Computed values

Task: estimate the DFT (r2SCAN) result for CdHg₃Te₄ (Pmn2₁).
Answer: unit-cell volume 568.9 Å³ and number of formula units Z 2